MEAM (force field) gives rock-salt TiC a volume of the unit cell of 86.35 Å³ and a number of formula units Z of 4.

PET-OMat-S (machine-learned potential) predicts that Al₄Co₅Ti₃ in Pmm2 has a volume of the unit cell (12 atoms) of 157.1 Å³ and a volume per atom of 13.09 Å³.

r2SCAN+rVV10 gives Bi2InSe4Cl in C2/m a volume of the unit cell of 418.4 Å³ and a number of atoms in the cell of 16.

HSE06 gives Sn₂CoLi₄S₇ in C2 a volume of the unit cell (Z = 2) of 604.4 Å³ and a volume per atom of 21.59 Å³.

PBEsol gives Zn₂Pb₂SeTe₃ in Pmmm a volume of the unit cell of 218.1 Å³ and a number of atoms in the cell of 8.

PBE gives ScTaN2 in P63/mmc a volume of the unit cell of 86.70 Å³ and a number of formula units Z of 2.

PBE gives Sn₂Rb₂Cl₃I₃ in Pmmm a volume of the unit cell of 422.3 Å³ and a number of atoms in the cell of 10.

MACE-MPA-0 (machine-learned potential) predicts that NiPd₂RuSi₈ in Cm has a volume of the unit cell (Z = 2) of 366.1 Å³ and a volume per atom of 15.25 Å³.

r2SCAN gives Au6InSb in P4/mmm a volume of the unit cell of 151.8 Å³ and a number of atoms in the cell of 8.

PBEsol gives RhPS in Pmn2₁ a volume of the unit cell of 91.09 Å³ and a number of atoms in the cell of 6.

HSE06 predicts that Al₅CoTaTi in P4/mmm (remark: not the ground state) has a volume of the unit cell (Z = 1) of 124.2 Å³.

vdW-DF3-opt2 gives DyOBr in R3̄m a volume of the unit cell (hexagonal axes) of 370.6 Å³ and a number of formula units Z of 6.

vdW-DF3-opt2 gives KHBr₂ in I4/mcm a volume of the unit cell (Z = 4) of 423.4 Å³.

r2SCAN gives CrNb₅ in Cmmm a volume of the unit cell (Z = 2) of 206.9 Å³.

r2SCAN predicts that Au₂V in Immm has a volume of the unit cell of 100.1 Å³, a number of atoms in the cell of 6 and a volume per atom of 16.69 Å³.

PBEsol gives Cd₂Zr in I4/mmm a volume of the unit cell of 122.8 Å³ and a number of formula units Z of 2.

LDA predicts that Mg₄P₂O in I4/mmm has a volume of the unit cell of 209.4 Å³, a number of formula units Z of 2 and a volume per atom of 14.96 Å³.

r2SCAN predicts that CoTa₈Ti₇C₁₆ in P1̄ has a volume of the unit cell of 337.9 Å³ and a number of formula units Z of 1.

HISS gives Pb₃Rh₅ in Cmmm a volume of the unit cell (16 atoms) of 266.7 Å³.

MS0 predicts that WV3N4 in P3m1 has a volume of the unit cell of 87.57 Å³, a number of formula units Z of 1 and a volume per atom of 10.95 Å³.

PET-OMAD-S (machine-learned potential) gives Al₅Ni₄Rh in P4/mmm a volume of the unit cell (Z = 1) of 120.3 Å³ and a volume per atom of 12.03 Å³.

r2SCAN+D4 gives ScH₆B in Pban a volume of the unit cell (16 atoms) of 113.4 Å³ and a volume per atom of 7.090 Å³.

r2SCAN+rVV10 gives TcCd7As16 in I222 a volume of the unit cell (Z = 2) of 1174 Å³ and a volume per atom of 24.45 Å³.

r2SCAN gives Sn₂ScLiO₆ in R3 a volume of the unit cell (hexagonal axes) of 343.9 Å³ and a number of formula units Z of 3.

PBEsol predicts that Mg₃HgTeSe₃ in Amm2 has a volume of the unit cell (16 atoms) of 453.4 Å³.

vdW-DF-cx predicts that Ni2ZrSn in Fm-3m has a volume of the unit cell (16 atoms) of 243.0 Å³ and a volume per atom of 15.19 Å³.

SOGGA11 predicts that Mg4AuCu in I422 has a volume of the unit cell (12 atoms) of 239.4 Å³.

EAM (force field) predicts that NiPt₇ in Fm3̄m has a volume of the unit cell of 463.0 Å³ and a number of formula units Z of 4.

r2SCAN predicts that TiIn₂CaO₆ in R3 has a volume of the unit cell (hexagonal axes) of 373.4 Å³ and a number of formula units Z of 3.

PET-MAD (a learned potential that was trained on r2SCAN), at its own relaxed structure and not DFT's predicts that cotunnite-type BaBr₂ has a volume of the unit cell of 413.9 Å³ and a number of atoms in the cell of 12.

PBE gives Mg2InGaO5 in P63/mmc a volume of the unit cell (18 atoms) of 218.6 Å³ and a volume per atom of 12.14 Å³.

r2SCAN gives SnMgP₂Se₆ in P1̄ a volume of the unit cell (Z = 2) of 494.4 Å³ and a volume per atom of 24.72 Å³.